Simulation summary

crystal & space group & theory & interband ε_2 at 3 eV & interband ε_2 at 5 eV \\
\hline
Ca2InSn & Fm-3m & r²SCAN & 10 & 5.3 \\